Computed values

r²SCAN+U predicts that Fe₄MnCaO₈ (F4̄3m, #216) has a stabilization energy of the most stable spin configuration found, collinear or not, relative to the trial's own configuration of 0.0 meV per magnetic atom, a noncollinear stabilization energy with the crystal structure held fixed of 0.0 meV per magnetic atom, an E(lowest collinear) − E(noncollinear) of 0.0 meV per magnetic atom, an energy gain of noncoplanar order over the lowest coplanar or collinear state of 0.0 meV per magnetic atom, a ΔE = E(FM) − E(lowest order, noncollinear included) of 80 meV per magnetic atom and a magnetization allowing for noncollinear spins of 1.07 T.
r²SCAN+U predicts that hexagonal InFeO₃ has a stabilization energy of the most stable spin configuration found, collinear or not, relative to the trial's own configuration of 12.1 meV per magnetic atom, a noncollinear stabilization energy with the crystal structure held fixed of 16.2 meV per magnetic atom, a spin-spin angle θ_ij of the nearest noncollinear pair of 120 °, an E(lowest collinear) − E(noncollinear) of 12.1 meV per magnetic atom, an energy gain of noncoplanar order over the lowest coplanar or collinear state of 0.0 meV per magnetic atom and a ΔE = E(FM) − E(lowest order, noncollinear included) of 202 meV per magnetic atom.